r2SCAN+rVV10 run on Nb3Mo3SiGe (R3) finished: cell volume (hexagonal axes) = 374.6 Å³, number of formula units Z = 3
r2SCAN+rVV10 run on Al2Te2Se (Imm2) finished: cell volume = 298.0 Å³, number of formula units Z = 2, volume per atom = 29.80 Å³
r2SCAN+rVV10 run on KTlAu2Te2 (P-3m1) finished: unit cell volume (6 atoms) = 178.5 Å³
PBE run on Cu2CoSnS4 (Fmm2) finished: conventional cell volume = 641.7 Å³, number of formula units Z = 4